DFT results

interfacial Zr_Ni in NiSi(101)/Si(111), 1.95 × 10¹⁴ atoms per square centimeter | r²SCAN (remark: another sort of site lies lower; a lone dopant may differ; an idealized interface; this method failed its lab check) | energy of segregation to the interface from within NiSi: -2.29 eV | electron barrier change due to interface doping, Φ_Bn(doped) − Φ_Bn(clean): 0.09 eV
aluminum replacing germanium or silicon at the interface of CoSi2(001) on Si0.5Ge0.5(001), 1.62 × 10¹⁴ atoms per square centimeter | r²SCAN (remark: the contact is strongly strained; an idealized interface; this method failed its lab check) | energy of segregation to the interface from within Si0.5Ge0.5: -0.99 eV | energy of segregation to the interface from within CoSi2: -0.39 eV | partitioning energy (bulk CoSi2 minus bulk Si0.5Ge0.5): -0.60 eV
F as an interstitial at the interface of In0.5Al0.5P on In0.5Ga0.5P(001), 1.55×10¹⁴ per cm² | r²SCAN | energy of segregation to the interface from within In0.5Ga0.5P: -0.63 eV | energy of segregation to the interface from within In0.5Al0.5P: -0.06 eV | partitioning energy (bulk In0.5Al0.5P minus bulk In0.5Ga0.5P): -0.57 eV
AlN on (0001) GaN with As substitution for N at the interface, 0.71 × 10¹⁴ atoms per square centimeter | r²SCAN | energy of segregation to the interface from within GaN: 0.00 eV | energy of segregation to the interface from within AlN: -1.44 eV | band offset shift (AlN − GaN): -0.06 eV